First-principles data

r²SCAN predicts that AsNSc₃ (Cmcm, #63) has a number of interstitial electrons per formula unit of 0.25.

PBE0 gives a complex of N at the O position and Y at the Hf position (N_O–Y_Hf) in monoclinic HfO₂ (remark: the host may rearrange around N_O–Y_Hf(+2); the host may rearrange around N_O–Y_Hf(+1)) a (+2/+1) defect level above the top of the valence band of 2.04 eV.

r²SCAN predicts that AuC₂SbV₄ (P6̄m2, #187) has a d ln M/d ln V of 14.2 and an incompressibility K of 164 GPa.

r²SCAN+rVV10 predicts that AgBi₅Se₈ (F4̄3m, #216) has a bulk modulus B0 of 51 GPa.

r²SCAN, against HSE06's band edges predicts that Na at the Sr position (Na_Sr) in GaO₆Sr₂Ta (I4/m, #87) has an EC − ED of 5.19 eV, a dopant acceptor level above the VBM of 0.66 eV and a deepest defect level measured from the nearest band edge of 0.66 eV.

r²SCAN gives HfIr₃Mg₂ (Cmmm, #65) an elastic stiffness constant C11 of 323 GPa, an elastic stiffness constant C12 of 96.5 GPa, an elastic stiffness constant C13 of 124 GPa, an elastic stiffness constant C22 of 321 GPa, an elastic stiffness constant C23 of 126 GPa and an elastic stiffness constant C33 of 288 GPa.

r²SCAN predicts that Cu₆Mg₁₂Pd (Im3̄, #204) has a Drude plasma frequency of 4.76 eV, a Fermi velocity vF (rms) of 7.55 ×10⁵ m/s and a ρ0λ product of 18.0 ×10⁻¹⁶ Ω m².

r²SCAN+rVV10 gives amorphous Bi₁₅Ga₁₀.₁Ti₆Te₆.₄O₆₂.₅ (remark: a learned potential made the glass) a mass density (ρ) of 6.582 g/cm^3, an E of 62.758 GPa, an avg. CN of cations of 5.018, an average nearest-neighbor bond length of 2.105 Å and a formation energy of -1.818 eV per atom.

r²SCAN with HSE06 band edges predicts that Co at the Mg position (Co_Mg) in Ba₃MgNb₂O₉ (P3̄m1, #164) (remark: further charges may be stable) has a (0/-1) defect level above the top of the valence band of 3.44 eV.

r²SCAN+D3(BJ) gives a neutral Ga vacancy (V_Ga) in a sheet of FGaS (supercell of 48 atoms) (remark: doubtful) an E_vac − E_CBM of 6.13 eV.

r²SCAN+U+rVV10 gives FeHMnO₃ (Pna2₁, #33) a largest atomic magnetic moment of 4.11 μ_B, a μ_0M_s of 0.00 T and a FM stabilisation energy against the most favourable competing order of -173 meV per magnetic atom.

HSE gives As₃GeInZn (C222₁, #20) a computed lowest direct bandgap of 0.74 eV.

GGA-PBEsol predicts that Al₃NiPt₂ (Ibam, #72) has a volume per atom of 16.3 Å3/atom.

HSE gives Zr on Lu's site in Ba3Lu4O9 (R3) (site 3a at 0 0 0.3) (remark: further charges may be stable) a FWHM at room temperature of the luminescence from hole capture by a centre of charge 0 of 0.51 eV.

r²SCAN+rVV10 gives Cl₆NaU (C2/m, #12) a volume per atom of 28.4 Å3/atom.

r²SCAN+rVV10 gives PuSbCl6 (R-3) a conduction-band effective mass of 6.10 m₀.

r²SCAN with HSE06's shift gives amorphous In₂₇.₇Ge₁₀.₂O₆₂ (remark: a learned potential made the glass) a computed optical band gap Eg from the Tauc plot of 2.38 eV and a refractive index (633 nm) of 2.025.

r²SCAN+rVV10 shifted to the HSE06 gap gives SrAl2As2 (R-3m) a computed offset of the absorption onset above the band gap of 1.09 eV, a photon energy hν at the 10 per micron onset of direct absorption of 2.30 eV, a direct-transition absorption coefficient α(589 nm) of 6.4 per μm and an ideal solar cell efficiency η (thickness L = 0.5 μm, direct absorption) of 7.5 %.

HSE predicts that a (110)-oriented CdTe₄Zn₃ surface (P4̄3m, #215) (outermost layer Te, subsurface 2 Zn, from the bulk band edges) has a surface ionization potential of 5.70 eV.

r²SCAN predicts that O₆PdSnSr₂ (P2₁/c, #14) has a main component Vzz of the EFG tensor at Sr of -4.84 ×10²¹ V/m², a Sr quadrupolar asymmetry parameter ηQ of 0.57, an absolute value of the nuclear quadrupole coupling constant of strontium of 35.7 MHz, a position of the highest-frequency peak in the strontium NQR spectrum of 5.79 MHz, a main component Vzz of the EFG tensor at Sn of 0.61 ×10²¹ V/m² and a Sn quadrupolar asymmetry parameter ηQ of 0.80.

r²SCAN predicts that C₃S₃Ta₂V₄ (C2/c, #15) has a max. atomic-sphere spin moment ms of 1.12 μ_B and a min E(other magnetic orders) − min E(altermagnetic orders) of -33 meV per magnetic atom.

r²SCAN gives Ba₂O₃Pb (P1̄, #2) a cv at 298 K of 0.255 J/(g K).

GGA-PBEsol gives Cu₁₁Ru (C2/m, #12) (remark: without LO-TO splitting) a top zone-centre optical mode of 268 cm-1.

GGA-PBEsol predicts that GeSb₂Te₄ (R3̄m, #166) (under biaxial strain of +4.5% in the (0001) plane, other dimensions fixed) has an electronic density of states near the Fermi level (within about 0.2 eV) of 0.393 states/eV per atom and a mean in-plane stress (negative in compression) of 4.177 GPa.

r²SCAN+rVV10 predicts that Ba6Pd2TlBr3 (C2/m) has a per-atom electron population of the occupied Ba(5p) states of 5.9, an occupied Ba 5p band centre relative to EF of -14.42 eV, a per-atom electron population of the occupied Pd(4d) states of 9.7, an occupied Pd 4d band centre relative to EF of -2.88 eV, a per-atom electron population of the occupied Tl(6s) states of 1.7 and an occupied Tl 6s band centre relative to EF of -6.25 eV.

HSE predicts that Nb₃Se₆Ti (P6₃22, #182) has a maximum magnitude of the atomic-sphere moment μ(Ti) of 0.86 μ_B.

r²SCAN predicts that AuTi₄Zn₃ (Pmma, #51) has a volume per atom of 15.8 Å3/atom.

r²SCAN predicts that PdPtZn (Cmcm) has a ρλ figure of merit along the worst transport axis of 9.95 ×10⁻¹⁶ Ω m².

r²SCAN+rVV10 and r²SCAN predicts that MgIn2Te4 (I-4) has an αe of 0.383, an e⁻ polaron binding energy of 8.4 meV, an electron polaron effective mass of 0.19 m₀, a Fröhlich α (holes) of 0.718, a stabilisation energy of the hole polaron of 16 meV and a m* (hole polaron) of 0.69 m₀.

r²SCAN+rVV10 gives Mg₄MnSTe₄ (I4̄, #82) (at T = 300 K) a 50% thermal conductivity accumulation frequency at 100 nm grain size of 37 cm-1 and a 90% thermal conductivity accumulation frequency at 100 nm grain size of 71 cm-1.

r²SCAN predicts that MgO₆SnTe (P3̄1c, #163) has a phonon cut-off frequency ν_max of 734 cm-1, an ωLO,max at Γ of 734 cm-1, a first moment of the normalized phonon density of states of 401 cm-1, a ΘD from the first moment of the phonon DOS of 770 K, a widest phononic band gap of 44 cm-1 and a vibrational zero-point energy of 74.6 meV atom⁻¹.

r²SCAN+U+rVV10 predicts that MoO₈S₂ (P1̄, #2) has a conduction-band effective mass of 7.90 m₀.